Computed values

cubic Cu [Im-3m] was studied in DFT-PBEsol, where its volume of the conventional unit cell equals 22.78 Å³ and its number of atoms in the cell equals 2.

Within DFT-r2SCAN, rhombohedral Ca3AgCoFe3O12 [R3] is found to have a volume of the conventional unit cell (hexagonal axes) of 619.2 Å³ and a number of formula units Z of 3.

Within DFT-r2SCAN, orthorhombic LaTaO4 [Pbcm] is found to have a volume of the conventional unit cell (48 atoms) of 664.8 Å³.

Within DFT-PBE, Y7Au2Te2 [Imm2] is found to have a volume of the conventional unit cell of 621.9 Å³ and a number of atoms in the cell of 22.

Within DFT-PBEsol, tetragonal CrPd2Ag [P4/mmm] is found to have a volume of the conventional unit cell (4 atoms) of 59.15 Å³.

Within DFT-PBE, tetragonal Sn3Ge [I-42d] is found to have a volume of the conventional unit cell of 425.8 Å³, a number of formula units Z of 4 and a volume per atom of 26.61 Å³.

Within PET-MAD-S 1.6 (machine-learned potential), Zr2CN [Fd-3m] is found to have a volume of the conventional unit cell (Z = 16) of 805.8 Å³ and a volume per atom of 12.59 Å³.

Within HISS+SOC, monoclinic InGa3Al2N6 [Cm] is found to have a volume of the conventional unit cell (24 atoms) of 275.0 Å³ and a volume per atom of 11.46 Å³.

Within DFT-PBEsol, monoclinic Ta2NbVO10 [Cm] is found to have a volume of the conventional unit cell of 369.8 Å³ and a number of formula units Z of 2.

Within r²SCAN+U, hexagonal BaFeO3 [P63/mmc] is found to have a volume of the conventional unit cell of 261.4 Å³ and a number of formula units Z of 4.

Zr4IrN2 [Cmcm] was studied in DFT-r2SCAN, where its volume of the conventional unit cell (Z = 4) equals 437.4 Å³.

Within DFT-PBE, orthorhombic ordered YAl1.5In1.5N4 [Cmm2] is found to have a volume of the conventional unit cell of 457.4 Å³, a number of atoms in the cell of 32 and a volume per atom of 14.29 Å³.

KGe3AsP2 [Pmc21] was studied in r²SCAN+rVV10, where its volume of the conventional unit cell (14 atoms) equals 357.1 Å³.

monoclinic Y6AgS5 [C2/m] was studied in DFT-r2SCAN, where its volume of the conventional unit cell (24 atoms) equals 525.6 Å³.

Within vdW-DF-cx, tetragonal WRh3 [I4/mmm] is found to have a volume of the conventional unit cell (Z = 4) of 225.3 Å³ and a volume per atom of 14.08 Å³.

Within SevenNet-0 (machine-learned potential), monoclinic ordered CdSnS1.5Te0.5 [Cm] is found to have a volume of the conventional unit cell of 423.3 Å³ and a number of atoms in the cell of 16.

orthorhombic Y3Ni2Ga9 [Immm] was studied in DFT-r2SCAN, where its volume of the conventional unit cell equals 486.4 Å³ and its number of formula units Z equals 2.

Within DFT-HSE06, hexagonal SnSe [P63mc] is found to have a volume of the conventional unit cell (4 atoms) of 159.6 Å³ and a volume per atom of 39.90 Å³.

Within DFT-r2SCAN, trigonal CoNiW2P4 [P-3m1] is found to have a volume of the conventional unit cell of 105.8 Å³, a number of formula units Z of 1 and a volume per atom of 13.23 Å³.

hexagonal Ti2WC2Si [P-6m2] was studied in DFT-PBEsol, where its volume of the conventional unit cell (12 atoms) equals 140.2 Å³.

Within DFT-r2SCAN, cubic Pd27Te5 [F-43m] is found to have a volume of the conventional unit cell of 2056 Å³ and a number of formula units Z of 4.

Within DFT-r2SCAN, Li8IrO6 [R-3] is found to have a volume of the conventional unit cell (hexagonal axes) of 374.9 Å³ and a number of formula units Z of 3.

Within HSE03+SOC, orthorhombic MgZr3Ir2NiGa2 [Amm2] is found to have a volume of the conventional unit cell of 307.3 Å³ and a number of formula units Z of 2.

monoclinic Bi7Cu4S12 [C2/m] was studied in DFT-r2SCAN, where its volume of the conventional unit cell (46 atoms) equals 1072 Å³.

rhombohedral ordered Cd0.5Hg0.5Se [R3m] was studied in rVV10, where its volume of the conventional unit cell (hexagonal axes) equals 370.3 Å³ and its number of atoms in the cell equals 12.

ilmenite MgTiO3 was studied in vdW-DF-cx, where its volume of the conventional unit cell (hexagonal axes, Z = 6) equals 312.4 Å³.

Within SevenNet-l3i5 (machine-learned potential), rhombohedral LaZrC2 [R-3m] is found to have a volume of the conventional unit cell (hexagonal axes, 12 atoms) of 194.9 Å³ and a volume per atom of 16.24 Å³.

orthorhombic K2SnP2 [Ibam] was studied in r²SCAN+rVV10, where its volume of the conventional unit cell (20 atoms) equals 617.0 Å³.

Within PBEsol0, wurtzite AlSb [P63mc] is found to have a volume of the conventional unit cell of 114.6 Å³, a number of atoms in the cell of 4 and a volume per atom of 28.66 Å³.

stannite Cu2CdSnSe4 [I-42m] was studied in BLYP, where its volume of the conventional unit cell (Z = 2) equals 436.0 Å³.

trigonal CaCd2P2 [P-3m1] was studied in DFT-PBEsol, where its volume of the conventional unit cell equals 108.4 Å³ and its number of formula units Z equals 1.

Within DFT-PBEsol, cubic Ag2KVF6 [Fm-3m] is found to have a volume of the conventional unit cell (40 atoms) of 640.0 Å³ and a volume per atom of 16.00 Å³.